Q: What does r2SCAN+rVV10 give for NaLiPaSe$_3$ in P2$_1$/m?
A: The d$_{NN}$(Li–Se) is 2.69 Å, the d$_{NN}$(Pa–Se) is 2.73 Å and the d$_{NN}$(Na–Se) is 2.91 Å.

Q: What does r2SCAN meta-GGA give for Ni$_2$PtSb in P4/mmm?
A: The d$_{NN}$(Ni–Pt) is 2.67 Å and the d$_{NN}$(Ni–Sb) is 2.67 Å.

Task: estimate the r2SCAN meta-GGA result for Ni$_2$IrCu$_2$Zn$_2$ in C2/m.
Answer: d$_{NN}$(Cu–Zn) 2.53 Å and d$_{NN}$(Ni–Ir) 2.53 Å

Task: estimate the r2SCAN+rVV10 result for PdSe$_6$Br$_2$ in P$\bar{1}$.
Answer: d$_{NN}$(Se–Se) 2.34 Å, d$_{NN}$(Pd–Se) 2.42 Å and d$_{NN}$(Pd–Br) 2.46 Å

Task: estimate the r2SCAN meta-GGA result for Zr$_5$Zn in Cmmm.
Answer: d$_{NN}$(Zr–Zn) 3.07 Å and d$_{NN}$(Zr–Zr) 3.09 Å

Task: estimate the r2SCAN meta-GGA result for La$_2$Ni$_4$InAl in P$\bar{3}$m1.
Answer: d$_{NN}$(Ni–Al) 2.53 Å, d$_{NN}$(Ni–In) 2.54 Å and d$_{NN}$(La–Ni) 2.72 Å

Task: estimate the r2SCAN meta-GGA result for VCo2Ni in P4/mmm.
Answer: d$_{NN}$(Co–Ni) 2.48 Å and d$_{NN}$(V–Co) 2.48 Å

Task: estimate the r2SCAN+U result for NiMn3Cl8 in C222.
Answer: d$_{NN}$(Ni–Cl) 2.40 Å and d$_{NN}$(Mn–Cl) 2.52 Å